Calculated properties

r²SCAN gives Y₃CAs in Cmcm, orthorhombic a plasma frequency of 1.72 eV, a rms Fermi velocity of 2.37 ×10⁵ m/s, a resistivity times mean free path of 43.9 ×10⁻¹⁶ Ω m², a lowest plasma frequency of 0.81 eV, a highest plasma frequency of 2.50 eV and a resistivity times mean free path along best axis of 22.0 ×10⁻¹⁶ Ω m².